Calculated properties

LiTaF6 in No. 148 | r2SCAN+rVV10 | unit cell volume (hexagonal axes) 296.2 Å³ | number of atoms in the cell 24
KNa2VO4 in I-42m | PET-MAD-S 1.6 (machine-learned potential) | unit cell volume 238.0 Å³ | number of formula units Z 2 | volume per atom 14.87 Å³
Ti3S5Se in P3m1 | PBE+D3(BJ) | volume of the conventional unit cell 165.7 Å³ | number of atoms in the cell 9
Rb3KMo2O8 in No. 164 | r2SCAN meta-GGA | unit cell volume 280.1 Å³ | number of formula units Z 1
Rb2WBr6 in No. 225 | rev-vdW-DF2 | conventional cell volume (36 atoms) 1113 Å³
Sr2CaIn2As4 in C2/m | PET-OMat-S (machine-learned potential) | volume of the unit cell 537.9 Å³ | number of formula units Z 2
C in No. 166 | GFN1-xTB (tight binding) | unit cell volume (hexagonal axes, 12 atoms) 103.3 Å³ | volume per atom 8.605 Å³
BaPdZn in No. 194 | GGA-PBEsol | unit cell volume (Z = 2) 153.1 Å³
rocksalt RbF in No. 225 | GGA-PBEsol | unit-cell volume 176.5 Å³ | number of atoms in the cell 8
CsPt2O3 in R-3m | r2SCAN+rVV10 | volume of the unit cell (hexagonal axes, 36 atoms) 651.6 Å³
NbW2CN2 in No. 187 | PET-OMAD-S (machine-learned potential) | volume of the conventional unit cell 62.10 Å³ | number of atoms in the cell 6
double perovskite Cs2AgInBr6 in No. 225 | SevenNet-0 (machine-learned potential) | unit-cell volume 1417 Å³ | number of formula units Z 4 | volume per atom 35.43 Å³